DFT results

CaBiO2Cl in P21/m | r²SCAN | unit cell volume (10 atoms): 198.1 Å³
Co10NiCu in #156 | PET-OMat-S (machine-learned potential) | unit cell volume (12 atoms): 130.6 Å³
NaInO2 in #166 | r²SCAN | unit cell volume (hexagonal axes): 148.0 Å³ | number of formula units Z: 3
SiGe in I-4m2 | Tersoff (force field) | unit cell volume (12 atoms): 255.3 Å³
ZnAl2SnO6 in P-3m1 | MACE-MPA-0+D3(BJ) (machine-learned potential) | unit cell volume (10 atoms): 111.6 Å³
Ir3In2Al in #123 | r²SCAN | unit cell volume (Z = 1): 93.90 Å³
Ba8Cd3Cu3Zn2 in P1 | r2SCAN+D3(BJ)-ATM | unit cell volume: 566.2 Å³ | number of formula units Z: 1
MgTi5 in #187 | PET-OMat-S (machine-learned potential) | unit cell volume: 108.4 Å³ | number of formula units Z: 1
TiVO4 in #51 | r2SCAN+D3(BJ)-ATM | unit cell volume: 133.3 Å³ | number of formula units Z: 2
InBi in #225 | PBE+D3 | unit cell volume: 247.1 Å³ | number of atoms in the cell: 8
Co7NiSi16 in #225 | r²SCAN | unit cell volume (Z = 4): 1204 Å³ | volume per atom: 12.54 Å³
ScCu4In in #216 | GGA-PBE | unit cell volume: 357.1 Å³ | number of atoms in the cell: 24